When kagome-staircase Co$_3$O$_8$V$_2$ is calculated with DFT (r2SCAN), the formation energy is -1.95 eV per atom.
We ran SCAN on BaCa2Mg (Fm-3m) and found that its formation energy is 0.03 eV per atom.
When C$_{14}$H$_{16}$CdN$_2$O$_6$S (#15) is calculated with r²SCAN+rVV10, the formation energy is -0.43 eV per atom.
When Ca2AuZn6 (P-3m1) is calculated with DFT (r2SCAN), the formation energy is -0.34 eV per atom.
When Mg4Rh2PtAu (R-3m) is calculated with hybrid DFT (HSE06) (remark: doubtful: it includes the strain energy of another functional's geometry), the formation energy is -0.76 eV per atom.
We ran mBEEF on MgPb2Sn2Se5 (R3m) (remark: doubtful: it includes the strain energy of another functional's geometry) and found that its formation energy is -0.57 eV per atom.
When PaS$_4$Tl$_4$ (#12) is calculated with r²SCAN+rVV10, the formation energy is -0.97 eV per atom.
We ran r²SCAN+rVV10 on Y2GeCl2 (P-3m1) and found that its formation energy is -1.96 eV per atom.
We ran vdW-DF3-opt2 on cotunnite (Cl$_2$Pb) and found that its formation energy is -1.36 eV per atom. Measurements on Cl2Pb (Pnma) find a formation enthalpy of -359.4 kJ/mol (C23, 298.15 K).
We ran DFT (r2SCAN) on BiO2 (I41/amd) and found that its formation energy is -0.98 eV per atom.
When KLaRbTe$_4$Y (#10) is calculated with MACE-MPA-0 (machine-learned potential), the formation energy is -1.47 eV per atom.
We ran DFT (r2SCAN) on Mn3Ni12As (Im-3m) and found that its formation energy is -0.19 eV per atom.